DFT results

| Crystal | Symmetry | Theory | Result |
|---|---|---|---|
| Sr2Cu2ZnO2Se2 | I4/mmm | HSE06 hybrid DFT | unit cell volume (18 atoms) 305.5 Å³ |
| Sc6Ni2PdZn3 | Cmmm | SOGGA11 | cell volume V 450.2 Å³; number of atoms in the cell 24 |
| CaBiNiO5 | P21/c | r2SCAN+U | conventional cell volume (Z = 4) 482.6 Å³; volume per atom 15.08 Å³ |
| Ba2SrTi3O9 | Pmm2 | SevenNet-l3i5 (machine-learned potential) | volume of the conventional unit cell (Z = 1) 196.4 Å³ |
| LiNbO3-type zinc metastannate | - | PET-MAD-S 1.6 (machine-learned potential) | volume of the conventional unit cell (hexagonal axes) 337.9 Å³; number of atoms in the cell 30 |
| (C2H6O)(Br2) | C2/c | r2SCAN+D4 | unit cell volume 639.8 Å³; number of formula units Z 4 |
| Cs5GeSbAs2 | Pnma | HSE06 hybrid DFT | unit cell volume 1604 Å³; number of atoms in the cell 36; volume per atom 44.55 Å³ |
| jalpaite (Ag3CuS2) | - | r2SCAN meta-GGA | unit cell volume (48 atoms) 882.2 Å³ |
| CuNb3O8 | P21/c | optB88-vdW | unit-cell volume (48 atoms) 563.0 Å³ |
| ScIn2N3 | Immm | LAK | unit-cell volume (12 atoms) 151.1 Å³ |
| HfZrTaS6 | Cm | rVV10 | unit cell volume 392.2 Å³; number of formula units Z 2 |
| Bi2InPSe3 | P3m1 | rev-vdW-DF2 | cell volume (7 atoms) 188.2 Å³ |
| In5P4As | R-3m | MACE-MPA-0 (machine-learned potential) | cell volume V (hexagonal axes) 646.7 Å³; number of atoms in the cell 30 |
| Pb2Ge2Se3Te | Pm | rev-vdW-DF2 | unit cell volume (8 atoms) 229.1 Å³; volume per atom 28.63 Å³ |
| BaV4Ag3O12 | Im-3 | PBE+U | cell volume V (40 atoms) 451.6 Å³ |
| SrLi2Pd | Cmcm | DFT (PBEsol) | volume of the conventional unit cell (Z = 4) 364.1 Å³; volume per atom 22.76 Å³ |
| YCo3B2 | P6/mmm | HSEsol | unit cell volume (Z = 1) 61.62 Å³; volume per atom 10.27 Å³ |
| Cd4LaY | F-43m | mBEEF | volume of the conventional unit cell 598.5 Å³; number of atoms in the cell 24; volume per atom 24.94 Å³ |
| Cs2NaAlH6 | Fm-3m | r2SCAN+D3(BJ) | cell volume (40 atoms) 618.4 Å³ |
| RbLi2P | R-3m | PBEsol+D3(BJ) | unit cell volume (hexagonal axes, 12 atoms) 261.0 Å³ |
| rhombohedral silver bismuth selenide | - | r2SCAN+D4 | volume of the conventional unit cell (hexagonal axes) 293.9 Å³; number of atoms in the cell 12 |
| Hg4Se3Te | R3m | PET-OMat-S (machine-learned potential) | unit cell volume (hexagonal axes) 776.2 Å³; number of formula units Z 3; volume per atom 32.34 Å³ |
| NaIrTe2 | P-3m1 | r2SCANh | unit cell volume 99.93 Å³; number of formula units Z 1 |
| Ir2B3 | C2/m | PET-OMAD-S (machine-learned potential) | cell volume 197.0 Å³; number of formula units Z 4 |